r2SCAN+rVV10 shifted to the HSE06 gap gives C12H15N5O3 [P-1] a refractive index n at 35° from [100] (λ = 589 nm) of 1.51, a real part of the refractive index at 589 nm with the electric field 48° off the b axis of 1.84 and a n(589 nm) at 21° from c of 2.04.
r2SCAN+U shifted to the HSE06 gap gives NaBaCeCl6 [P-31c] a n(E ⊥ c) at 589 nm of 1.59 and a n (E ∥ c, λ = 589 nm) of 1.58.
r2SCAN+rVV10 shifted to the HSE06 gap gives C13H17BO3 [P-1] a n(589 nm) at 43° from c of 1.50, a refractive index n at 29° from [100] (λ = 589 nm) of 1.70 and a real part of the refractive index at 589 nm with the electric field 37° off the b axis of 1.83.
r2SCAN+rVV10 shifted to the HSE06 gap gives C13H20ClN3O2 [P-1] a real part of the refractive index at 589 nm with the electric field 41° off the b axis of 1.54, a real part of the refractive index at 589 nm with the electric field 54° off the b axis of 1.81 and a refractive index n at 38° from [100] (λ = 589 nm) of 1.96.
r2SCAN shifted to the HSE06 gap gives CdZn2S3 [Cc] a n(589 nm) at 9° from c of 2.40, a refractive index along the b axis at 589 nm of 2.41 and a refractive index at 589 nm nearly normal to the bc plane of 2.41.
r2SCAN shifted to the HSE06 gap gives Mg4Zn3Sb2O12 [C2/c] a n(589 nm) at 34° from c of 1.84, a refractive index along the b axis at 589 nm of 1.86 and a refractive index n at 52° from [100] (λ = 589 nm) of 1.87.
r2SCAN+rVV10 shifted to the HSE06 gap gives PrHBrCl [R3m] a n(E ⊥ c) at 589 nm of 2.11 and a n (E ∥ c, λ = 589 nm) of 1.97.
r2SCAN+rVV10 shifted to the HSE06 gap gives C22H20CoN6O10 [P-1] a refractive index n at 49° from [100] (λ = 589 nm) of 1.47, a real part of the refractive index at 589 nm with the electric field 42° off the b axis of 1.85 and a n(589 nm) at 38° from c of 2.01.